Simulation summary

DFT (r2SCAN) run on PtLi2H2 in I4/mmm finished: phonon-limited resistivity at 300 K along the best direction = 6.23 μΩ cm, ratio of the highest to the lowest resistivity by direction = 27.31, phonon-limited resistivity at 77 K by Ziman's formula in r2SCAN = 1.80 μΩ cm, rise of the phonon-limited resistivity with temperature at 300 K in r2SCAN = 0.401 % per K, Drude lifetime of the electrons at 300 K in r2SCAN = 28.6 fs, plasma energy in r2SCAN = 4.32 eV